- orthorhombic Na2BaOsO5 (Immm): r2SCAN shifted to the HSE06 gap calculated absorption onset energy minus bandgap 0.31 eV, direct-transition absorption onset at α = 10 × 10⁴ cm⁻¹ 1.78 eV, optical absorption coefficient for vertical transitions at a wavelength of 589 nm 0.00 per μm, ideal solar cell efficiency for a 0.5 μm thick absorber with direct absorption only 19.2 %
- CsCuRuF6 (C2/c): r2SCAN shifted to the HSE06 gap calculated absorption onset energy minus bandgap 0.03 eV, direct-transition absorption onset at α = 10 × 10⁴ cm⁻¹ 2.38 eV, optical absorption coefficient for vertical transitions at a wavelength of 589 nm 0.00 per μm, ideal solar cell efficiency for a 0.5 μm thick absorber with direct absorption only 14.5 %
- orthorhombic LaMnN2 (Pmmn): r2SCAN shifted to the HSE06 gap calculated absorption onset energy minus bandgap 0.47 eV, direct-transition absorption onset at α = 10 × 10⁴ cm⁻¹ 1.91 eV, optical absorption coefficient for vertical transitions at a wavelength of 589 nm 15 per μm, ideal solar cell efficiency for a 0.5 μm thick absorber with direct absorption only 21.0 %
- monoclinic Ca2InOsO6 (P2_1/c): r2SCAN shifted to the HSE06 gap calculated absorption onset energy minus bandgap 0.33 eV, direct-transition absorption onset at α = 10 × 10⁴ cm⁻¹ 2.96 eV, optical absorption coefficient for vertical transitions at a wavelength of 589 nm 0.00 per μm, ideal solar cell efficiency for a 0.5 μm thick absorber with direct absorption only 7.7 %
- orthorhombic Ta3I7 (Cmce): r2SCAN+rVV10 shifted to the HSE06 gap calculated absorption onset energy minus bandgap 0.07 eV, direct-transition absorption onset at α = 10 × 10⁴ cm⁻¹ 1.43 eV, ideal solar cell efficiency for a 0.5 μm thick absorber with direct absorption only 24.6 %
- orthorhombic Sr5Si2As6 (Pbam): r2SCAN+rVV10 shifted to the HSE06 gap calculated absorption onset energy minus bandgap 0.44 eV, direct-transition absorption onset at α = 10 × 10⁴ cm⁻¹ 2.40 eV, optical absorption coefficient for vertical transitions at a wavelength of 589 nm 7.1 per μm, ideal solar cell efficiency for a 0.5 μm thick absorber with direct absorption only 14.0 %
- monoclinic Ag2MgSiSe3S (Cm): r2SCAN shifted to the HSE06 gap calculated absorption onset energy minus bandgap 0.19 eV, direct-transition absorption onset at α = 10 × 10⁴ cm⁻¹ 3.44 eV, optical absorption coefficient for vertical transitions at a wavelength of 589 nm 1.1 per μm, ideal solar cell efficiency for a 0.5 μm thick absorber with direct absorption only 18.3 %
- rhombohedral Nb2Ru3Si2 (R3m): r2SCAN shifted to the HSE06 gap calculated absorption onset energy minus bandgap 0.56 eV, direct-transition absorption onset at α = 10 × 10⁴ cm⁻¹ 2.01 eV, optical absorption coefficient for vertical transitions at a wavelength of 589 nm 17 per μm, ideal solar cell efficiency for a 0.5 μm thick absorber with direct absorption only 13.8 %
- monoclinic KTl2Br4 (P2/m): r2SCAN+rVV10 shifted to the HSE06 gap calculated absorption onset energy minus bandgap 0.24 eV, direct-transition absorption onset at α = 10 × 10⁴ cm⁻¹ 0.85 eV, optical absorption coefficient for vertical transitions at a wavelength of 589 nm 0.010 per μm, ideal solar cell efficiency for a 0.5 μm thick absorber with direct absorption only 6.8 %
- In2HfF6 (P-3m1): r2SCAN shifted to the HSE06 gap calculated absorption onset energy minus bandgap 1.18 eV, direct-transition absorption onset at α = 10 × 10⁴ cm⁻¹ 2.92 eV, optical absorption coefficient for vertical transitions at a wavelength of 589 nm 0.00 per μm, ideal solar cell efficiency for a 0.5 μm thick absorber with direct absorption only 3.6 %
- orthorhombic molybdic oxide (Cmcm): r2SCAN+rVV10 shifted to the HSE06 gap calculated absorption onset energy minus bandgap 0.95 eV, direct-transition absorption onset at α = 10 × 10⁴ cm⁻¹ 2.19 eV, ideal solar cell efficiency for a 0.5 μm thick absorber with direct absorption only 9.8 %
- monoclinic SrLaCoFeO6 (Cm): r2SCAN+U shifted to the HSE06 gap calculated absorption onset energy minus bandgap 0.82 eV, direct-transition absorption onset at α = 10 × 10⁴ cm⁻¹ 1.72 eV, optical absorption coefficient for vertical transitions at a wavelength of 589 nm 43 per μm, ideal solar cell efficiency for a 0.5 μm thick absorber with direct absorption only 11.8 %
- MgSb4Te7 (P-3m1): r2SCAN+rVV10 shifted to the HSE06 gap calculated absorption onset energy minus bandgap 0.12 eV, direct-transition absorption onset at α = 10 × 10⁴ cm⁻¹ 1.05 eV, optical absorption coefficient for vertical transitions at a wavelength of 589 nm 82 per μm, ideal solar cell efficiency for a 0.5 μm thick absorber with direct absorption only 16.9 %
- tetragonal AgCd2AlO4 (I-42m): r2SCAN shifted to the HSE06 gap calculated absorption onset energy minus bandgap 0.45 eV, direct-transition absorption onset at α = 10 × 10⁴ cm⁻¹ 3.33 eV, optical absorption coefficient for vertical transitions at a wavelength of 589 nm 3.0 per μm, ideal solar cell efficiency for a 0.5 μm thick absorber with direct absorption only 18.2 %
- NaSm2CuS4 (Cmcm): r2SCAN shifted to the HSE06 gap (remark: 4f levels left out) calculated absorption onset energy minus bandgap 0.41 eV, direct-transition absorption onset at α = 10 × 10⁴ cm⁻¹ 3.54 eV, optical absorption coefficient for vertical transitions at a wavelength of 589 nm 0.26 per μm, ideal solar cell efficiency for a 0.5 μm thick absorber with direct absorption only 13.2 %
- orthorhombic ErMgInS4 (Imma): r2SCAN shifted to the HSE06 gap (remark: 4f levels left out) calculated absorption onset energy minus bandgap 0.11 eV, direct-transition absorption onset at α = 10 × 10⁴ cm⁻¹ 3.73 eV, optical absorption coefficient for vertical transitions at a wavelength of 589 nm 1.7 per μm, ideal solar cell efficiency for a 0.5 μm thick absorber with direct absorption only 22.0 %
- monoclinic AgCrTiS4 (P2): r2SCAN shifted to the HSE06 gap calculated absorption onset energy minus bandgap 0.18 eV, direct-transition absorption onset at α = 10 × 10⁴ cm⁻¹ 1.69 eV, optical absorption coefficient for vertical transitions at a wavelength of 589 nm 29 per μm, ideal solar cell efficiency for a 0.5 μm thick absorber with direct absorption only 28.7 %
- tetragonal RbPmTe4 (P4/nbm): r2SCAN+rVV10 shifted to the HSE06 gap (remark: 4f levels left out) calculated absorption onset energy minus bandgap 1.13 eV, direct-transition absorption onset at α = 10 × 10⁴ cm⁻¹ 2.06 eV, optical absorption coefficient for vertical transitions at a wavelength of 589 nm 14 per μm, ideal solar cell efficiency for a 0.5 μm thick absorber with direct absorption only 7.3 %
- monoclinic TlZnInS3 (P2_1/m): r2SCAN+rVV10 shifted to the HSE06 gap calculated absorption onset energy minus bandgap 0.49 eV, direct-transition absorption onset at α = 10 × 10⁴ cm⁻¹ 3.14 eV, optical absorption coefficient for vertical transitions at a wavelength of 589 nm 0.00 per μm, ideal solar cell efficiency for a 0.5 μm thick absorber with direct absorption only 7.7 %
- monoclinic AgGaGe2Se6 (Cc): r2SCAN+rVV10 shifted to the HSE06 gap calculated absorption onset energy minus bandgap 0.05 eV, direct-transition absorption onset at α = 10 × 10⁴ cm⁻¹ 2.90 eV, optical absorption coefficient for vertical transitions at a wavelength of 589 nm 0.00 per μm, ideal solar cell efficiency for a 0.5 μm thick absorber with direct absorption only 17.1 %
- orthorhombic ZnInRhO4 (Imma): r2SCAN shifted to the HSE06 gap calculated absorption onset energy minus bandgap 0.77 eV, direct-transition absorption onset at α = 10 × 10⁴ cm⁻¹ 3.69 eV, optical absorption coefficient for vertical transitions at a wavelength of 589 nm 0.00 per μm, ideal solar cell efficiency for a 0.5 μm thick absorber with direct absorption only 1.5 %
- monoclinic NpSe2S (P2_1/m): r2SCAN+rVV10 shifted to the HSE06 gap calculated absorption onset energy minus bandgap 0.00 eV, optical absorption coefficient for vertical transitions at a wavelength of 589 nm 8.7 per μm, ideal solar cell efficiency for a 0.5 μm thick absorber with direct absorption only 33.2 %
- triclinic Sr2CoIrO6 (P-1): r2SCAN+U shifted to the HSE06 gap calculated absorption onset energy minus bandgap 0.22 eV, direct-transition absorption onset at α = 10 × 10⁴ cm⁻¹ 1.71 eV, optical absorption coefficient for vertical transitions at a wavelength of 589 nm 43 per μm, ideal solar cell efficiency for a 0.5 μm thick absorber with direct absorption only 26.9 %
- hexagonal CsLuTe2 (P6_3/mmc): r2SCAN+rVV10 shifted to the HSE06 gap calculated absorption onset energy minus bandgap 1.01 eV, direct-transition absorption onset at α = 10 × 10⁴ cm⁻¹ 3.07 eV, optical absorption coefficient for vertical transitions at a wavelength of 589 nm 0.00 per μm, ideal solar cell efficiency for a 0.5 μm thick absorber with direct absorption only 3.2 %